Task: estimate the r2SCAN result for rhombohedral LaZnAsO in R-3m.
Answer: m_h (∥ ab) 0.38 m0 and hole effective mass along the c axis 4.4 m0

Task: estimate the r2SCAN+rVV10 result for RbNbSBr4 in C2.
Answer: m_h* (∥ b) 1.4 m0, hole effective mass along a direction 2° from [10−1] 3.3 m0 and valence-band hole effective mass at an angle of 23° to the reciprocal axis c* 7.4 m0

Task: estimate the r2SCAN+rVV10 result for Cs2Na2ZrTe4 in C222.
Answer: m_h* (∥ b) 0.73 m0, hole mass along the a-axis 1.1 m0 and hole effective mass along the c axis 1.3 m0

Task: estimate the r2SCAN+rVV10 result for monoclinic C10H16O5 in P21.
Answer: hole mass along the a-axis 11 m0 and m_h* (∥ b) 16 m0